We ran DFT-LDA on PdCrO2 [R-3m] (remark: not the ground state) and found that its volume of the unit cell (hexagonal axes, Z = 3) is 127.9 Å³ and its volume per atom is 10.66 Å³.